Calculated properties

r2SCAN predicts that Ba₂MgCu₂ (space group P4/mbm, #127) has an E_above_hull of 108 meV atom⁻¹, an energy of cohesion of 2.68 eV per atom, a total density of states (TDOS) at E_F of 0.72 per eV per atom, an unenhanced Sommerfeld coefficient γ of 8.45 mJ/(mol K²) and a density of 4.62 g/cm^3. r2SCAN gives LaMg4 (space group Immm) an E_above_hull of 69 meV atom⁻¹, an energy of cohesion of 2.22 eV per atom, a total density of states (TDOS) at E_F of 0.62 per eV per atom, an unenhanced Sommerfeld coefficient γ of 7.25 mJ/(mol K²) and a density of 2.97 g/cm^3.